Computed values

With PBEsol+DMFT, we obtain for Fe4STe3 (space group P4mm) (+4.5% biaxial strain in the (001) plane) a coefficient of the T-linear term in the electronic heat capacity of 60.992 mJ/(mol K²).
With PBEsol+DMFT, we obtain for ZrIrPtNi (space group #47) a coefficient of the T-linear term in the electronic heat capacity of 13.716 mJ/(mol K²).
Calculations on Cr2FeAl (space group Pmmm) (-2.4% biaxial strain in the (001) plane) with PBEsol+DMFT yield a coefficient of the T-linear term in the electronic heat capacity of 13.440 mJ/(mol K²).
Calculations on Pd2Ni6N (space group #225) with PBEsol+DMFT yield a coefficient of the T-linear term in the electronic heat capacity of 53.739 mJ/(mol K²).
With PBEsol+DMFT, we obtain for Nb3In (space group Pm-3n) (at 12 GPa) a coefficient of the T-linear term in the electronic heat capacity of 19.440 mJ/(mol K²).
Calculations on a (100) surface slab of V4N3 (about 8 Å thick) with PBEsol+DMFT yield a coefficient of the T-linear term in the electronic heat capacity of 15.330 mJ/(mol K²).
Calculations on Ti2CrIr2CuGa2 (space group #115) (+1% uniaxial strain along [100]) with PBEsol+DMFT yield a coefficient of the T-linear term in the electronic heat capacity of 42.712 mJ/(mol K²).
Calculations on Ni4In2SnSb (space group #6) (on the lattice of Cu4In2SnSb) with PBEsol+DMFT yield a coefficient of the T-linear term in the electronic heat capacity of 14.088 mJ/(mol K²).
With PBEsol+DMFT, we obtain for MoSiO2 (space group #156) a coefficient of the T-linear term in the electronic heat capacity of 3.240 mJ/(mol K²).
With PBEsol+DMFT, we obtain for Ni8SbP2 (space group #12) a coefficient of the T-linear term in the electronic heat capacity of 16.15 mJ/(mol K²).
With PBEsol+DMFT, we obtain for Hf2MoPt (space group P4/mmm) a coefficient of the T-linear term in the electronic heat capacity of 6.756 mJ/(mol K²).
With PBEsol+DMFT, we obtain for V3GaN (space group #63) a coefficient of the T-linear term in the electronic heat capacity of 14.085 mJ/(mol K²).